crystal & symmetry & case & method & remark & result \\
\hline
CuGaLaNiSn & P4/nmm, #129 & - & DFT (r2SCAN) & - & free-carrier plasma energy without interband screening 3.84 eV; lowest bare plasma energy over all polarisations 2.81 eV; lowest plasmon frequency 13.43 eV; LSPR quality factor −ε′/ε″ (λ = 633 nm) 0.24; total solar absorptance of an opaque surface 43 %; fraction of daylight transmitted by a 10-nm-thick film 36 % \\
Au$_{4}$GeIn$_{3}$ & Pmm2, #25 & - & DFT (r2SCAN) & - & Re ε$_{r}$ at 633 nm wavelength -26; ε″(633 nm) 24 \\
La2SiO4(CN2) & P21/c & - & DFT (r2SCAN) & - & average self-force constant of La 168 N/m; average self-force constant of Si 768 N/m; average self-force constant of C 869 N/m; average self-force constant of O 265 N/m; average self-force constant of N 481 N/m \\
film of rhombohedral Ba$_{2}$BiSbO$_{6}$(0001) on orthorhombic Cu$_{2}$CdGeS$_{4}$(110) & - & - & r2SCAN+rVV10 & - & work of separation (WoS) 0.83 J/m²; minimum interfacial distance 2.25 Å; interface dipole -2.07 eV \\
AcPS & Pnma, #62 & - & r2SCAN+rVV10 & - & V$_{zz}$ at the P nucleus -12.6 ×10²¹ V/m²; phosphorus electric field gradient (EFG) asymmetry parameter 0.61 \\
Ag$_{2}$Br$_{6}$Ru & R$\bar{3}$, #148 & 2D sheet, 1 layer & r2SCAN+D3(BJ) & - & cleavage energy 0.26 J/m² \\
Ca$_{3}$Ga$_{4}$Ge$_{2}$ & C2/m, #12 & - & DFT (r2SCAN) & - & worst-axis ρ$_{0λ}$ 48.3 ×10⁻¹⁶ Ω m² \\
As$_{4}$Cd$_{2}$GeSn & I$\bar{4}$, #82 & at 300 K & r2SCAN+rVV10 & - & lattice thermal conductivity (k$_{L}$) 6.8 W/(m K); κ$_{lat}$ without phonon-isotope scattering 6.9 W/(m K); phonon thermal conductivity for a grain size of 100 nm 2.7 W/(m K); lattice contribution to the thermal diffusivity 4.6 mm²/s; constant-volume heat capacity 1.49 MJ/(m³ K); heat-capacity-weighted relative anharmonic linewidth (% of phonon frequency) 1.4 \\
A15 Cr$_{3}$Ir & - & - & DFT (r2SCAN) & - & absorption cross section per unit volume of a small sphere in water from 400 to 700 nm 8.5 μm²/μm³; absorption cross section per unit volume of a small sphere in water from 700 to 1350 nm 3.1 μm²/μm³ \\
CaMo$_{2}$O$_{11}$Se$_{2}$ & P$\bar{1}$, #2 & - & r2SCAN+rVV10 & - & ⟨q$_{Bader}$⟩(Ca) 1.68 e; ⟨q$_{Bader}$⟩(Mo) 2.80 e; ⟨q$_{Bader}$⟩(Se) 2.12 e; ⟨q$_{Bader}$⟩(O) -1.05 e \\
Ca$_{2}$LaMg$_{3}$ (101) & P4/mmm, #123 & 11.1 Å film & MS-PBEl & - & average DOS within approximately ±0.2 eV of the Fermi level 1.027 states/eV per atom \\
amorphous Al$_{0.5}$Ga$_{0.5}$O$_{1.09}$N$_{0.27}$ on a Ge substrate & - & - & DFT (r2SCAN) & a learned potential made the glass; this method failed its lab check & mass density of the insulator 3.874 g cm⁻³; ε$_{inf}$ (insulator) 3.257 \\